DFT results

| Formula | Space group | Functional | Result |
|---|---|---|---|
| rubidium copper palladium fluoride (Rb3Cu2PdF9) | P-3m1, trigonal | r2SCAN | unit cell volume 213.2 Å³; number of atoms in the cell 15 |
| SrZrSiO5 | C2/c, monoclinic | r2SCAN | unit-cell volume 432.3 Å³; number of atoms in the cell 32 |
| intermetallic Pd6AgAlGa | Fmm2, orthorhombic | PBEsol | cell volume 524.1 Å³; number of formula units Z 4; volume per atom 14.56 Å³ |
| intermetallic VCr8 | I4/mmm, tetragonal | PBEsol | unit cell volume (Z = 2) 203.6 Å³ |